Calculations on Nb5B2As (#140) with r2SCAN meta-GGA yield a calculated band gap of 0.00 eV.